Task: estimate the GGA-PBEsol result for Ba$_{2}$ZrTiO$_{6}$ in #225 (+1% biaxial strain in the (001) plane).
Answer: mean electronic relative permittivity 5.697, long-wavelength refractive index (mean over directions) 2.387 and birefringence (extraordinary less ordinary index) 0.010

Task: estimate the GGA-PBEsol result for Cd$_{2}$ZnTe$_{3}$ in #119 (remark: doubtful).
Answer: mean electronic relative permittivity 9.356 and long-wavelength refractive index (mean over directions) 3.059

Task: estimate the GGA-PBEsol result for Nb$_{4}$Fe$_{3}$RuSb$_{4}$ in #215 (remark: doubtful).
Answer: mean electronic relative permittivity 23.84 and long-wavelength refractive index (mean over directions) 4.882

Q: What does GGA-PBE give for Cd3PbF8 in Pm-3m?
A: The mean electronic relative permittivity is 3.066, the long-wavelength refractive index (mean over directions) is 1.751 and the birefringence (extraordinary less ordinary index) is 0.000.

Task: estimate the GGA-PBE result for zincblende BP (+3% biaxial strain in the (001) plane, other dimensions held).
Answer: mean electronic relative permittivity 9.239, long-wavelength refractive index (mean over directions) 3.040 and birefringence (extraordinary less ordinary index) -0.076
Experiment gives unstrained BP (F-43m) a refractive index of 3.25 (at 589 nm). Experiment gives unstrained BP (zinc-blende, F-43m) an electronic permittivity of 8.2.

Task: estimate the GGA-PBE result for TiSiO$_{4}$ in #113.
Answer: mean electronic relative permittivity 5.890 and long-wavelength refractive index (mean over directions) 2.427

Q: What does GGA-PBEsol give for Cs2AgInCl6 double perovskite in Fm-3m (in the Cs2AgBiCl6 lattice) (remark: doubtful)?
A: The mean electronic relative permittivity is 3.742 and the long-wavelength refractive index (mean over directions) is 1.934.